compound  symmetry  method  remark  K/G  v_l [km s⁻¹]  shear sound velocity [km s⁻¹]  Debye velocity [km s⁻¹]  Debye temperature θ_D [K]  glass limit of κ_lat [W m⁻¹ K⁻¹]
Sc5ZnIn4  P4/mmm  r2SCAN meta-GGA  metallic, and in good metals electrons carry most of the heat  2.28  4.50  2.37  2.65  283  0.66